Formula; Symmetry; System; Method; Remark; Result
URhSn; P-62m; (10-10) surface, ending in URhSn over Sn; r²SCAN; -; work function φ 3.61 eV
lithium aluminum diselenide; Pna2_1; evaluated at temperature T = 300 K; r²SCAN; -; "cubic anharmonic force as a percentage of the harmonic force at classical thermal displacements 20; 4ph percentage of the scattering rate of heat-carrying modes 12; percent of lattice heat conduction due to interband phonon tunneling 1"
Y6Ag2Ge; P-62m; -; r²SCAN; -; μ_Ge -0.05 μ_B
Ca3Ir4Si4; Immm; -; r²SCAN; -; "interband contribution to ε2 at 3 eV 11; interband contribution to ε2 at 5 eV 5.9"
Ta2Y2GeSi; P4mm; -; SCAN; -; volume 20.6 Å3/atom
C6H22Br4N2Sn; P-1; -; rVV10; -; hole effective mass mh* harmonically averaged over directions 2.234 m₀
CrFeNiO4; P2_1; -; r2SCAN+U; -; "electron DOS mass mde 5.4 m₀; Nc at 300 K 3.2e+20 cm⁻³; energy of the next same-spin conduction band above the lowest conduction band 0.00 eV; energy offset to the CBM of the other spin channel 0.54 eV; hole effective mass mh* 6.0 m₀; hole density-of-states effective mass 4.1 m₀"
Na3Sr3GaP4; P63mc; -; r2SCAN and r2SCAN+rVV10; -; "ordinary index of refraction no (E ⊥ c) 2.539; n (E ∥ c) 2.649"
rhombohedral KNbO3; R3m; -2% biaxial strain in the (11-20) plane; AM05; -; calculated bandgap 1.84 eV
half-Heusler BiNiY; -; -; r²SCAN; -; "Fröhlich polaron constant α of conduction electrons 0.149; e⁻ polaron binding energy 3.5 meV; hole–LO-phonon Fröhlich coupling αh 0.083; stabilisation energy of the hole polaron 1.9 meV; hole effective mass including the polaron correction 0.29 m₀; mean LO phonon frequency ωLO 24 meV"
BaCu2Se2; Pnma; As on Se's site, site 4c at 0.48 0.25 0.83, in the growth that favours it most; r2SCAN with HSE06 band edges; further charges may be stable; defect formation energy of the -1 charge state for EF at the valence band edge 1.50 eV
Ni5FeSb; P4/mmm; -; r²SCAN; -; total magnetic moment per atom 0.00 μB per atom
Ga7AlP8; F-43m; P on Ga's site, site 4a at 0 0 0; r2SCAN with HSE06 band edges; -; "zero-phonon line energy E_ZPL for capture of a hole by the defect with charge 0 1.30 eV; relaxation energy for hole capture in charge state 0 0.21 eV; average phonon energy for hole capture in charge state 0 34 meV; lower-bound Huang-Rhys factor for capture of a hole by the defect with charge 0 6.0; classical energy barrier for hole capture by multiphonon emission at charge 0 1.45 eV; PL peak position for radiative hole capture by the 0 charge state 1.10 eV"
CaSrF2; R-3m; -; HSE06; -; K0 43 GPa
C13H8Br2ClN3O2; P-1; -; r2SCAN+rVV10; -; "E_hull 326 meV atom⁻¹; cohesive energy Ec 5.03 eV/atom; ρ 2.13 g/cm³"
Si3GeO8; P1; -; r²SCAN; -; static dielectric constant ε0 4.0